Calculated properties

r2SCAN meta-GGA predicts that SiO₂/HfO₂ (amorphous, oxide dipole layer with Lu/Nd = 75/25) (remark: a learned potential made the glass) has a ΔV_T of -0.250 V, an added thickness of 2.57 angstrom and a per-cation energy referenced to the corresponding crystalline oxide of 0.001 eV. r2SCAN meta-GGA predicts that amorphous SiO2/largely crystalline HfO2 with an oxide layer of 75% Nb and 25% Te (remark: a learned potential made the glass) has a ΔV_T of -0.487 V, an added thickness of 3.437 angstrom and a per-cation energy referenced to the corresponding crystalline oxide of -0.088 eV. r2SCAN meta-GGA predicts that amorphous SiO2/largely crystalline HfO2 with an oxide layer of 75% In and 25% La (remark: a learned potential made the glass) has a ΔV_T of -0.252 V, an added thickness of 2.495 angstrom and a per-cation energy referenced to the corresponding crystalline oxide of 0.104 eV.